At the r²SCAN level, wurtz-kesterite Li₂ZnSnSe₄ shows a maximum thickness-shear electromechanical coupling coefficient k² of 1.1 %, a largest thin-film piezoelectric coefficient e31,f of 0.17 C/m² and a max. energy harvesting FoM of 0.4 GPa.
According to r²SCAN, tin tetraborate (Pmn2₁) has a maximum thickness-shear electromechanical coupling coefficient k² of 9.8 %, a largest thin-film piezoelectric coefficient e31,f of 1.50 C/m² and a max. energy harvesting FoM of 9.7 GPa.
At the r²SCAN level, LiBa₄CuO₄(CO₃)₂ (I4̄2m) shows a maximum thickness-shear electromechanical coupling coefficient k² of 3.1 %, a largest thin-film piezoelectric coefficient e31,f of 0.52 C/m² and a max. energy harvesting FoM of 1.6 GPa.
At the r²SCAN+rVV10 and r²SCAN level, ZnBeTe₂ (R3m) shows a maximum thickness-shear electromechanical coupling coefficient k² of 0.6 %, a largest thin-film piezoelectric coefficient e31,f of 0.13 C/m² and a max. energy harvesting FoM of 0.22 GPa.
According to r²SCAN, YNbIr2Sb2 (Pmn21) has a maximum thickness-shear electromechanical coupling coefficient k² of 0.3 %, a largest thin-film piezoelectric coefficient e31,f of 0.20 C/m² and a max. energy harvesting FoM of 0.21 GPa.
At the r²SCAN level, Mg₃WN₄ (Pmn2₁) shows a maximum thickness-shear electromechanical coupling coefficient k² of 13.0 %, a largest thin-film piezoelectric coefficient e31,f of 1.26 C/m² and a max. energy harvesting FoM of 16.0 GPa.
At the r²SCAN and HSE06 level, SrCu₄TiO(PO₄)₄ (P42₁2) shows a maximum thickness-shear electromechanical coupling coefficient k² of 0.4 %, a largest thin-film piezoelectric coefficient e31,f of 0.21 C/m² and a max. energy harvesting FoM of 0.48 GPa.